First-principles data

With MACE-MPA-0 (machine-learned potential), we obtain for FeCoB2 (I-4m2) a conventional cell volume (Z = 4) of 124.8 Å³.

Calculations on BaCuSi2As3 (P21/m) with r2SCAN+rVV10 yield a conventional cell volume (14 atoms) of 318.1 Å³.

Calculations on Li3Ga (Fm-3m) with GGA-PBE yield a conventional cell volume (16 atoms) of 256.8 Å³.

With r²SCAN, we obtain for Pb2ZrTiO6 (P4mm) a conventional cell volume of 137.9 Å³ and a number of atoms in the cell of 10.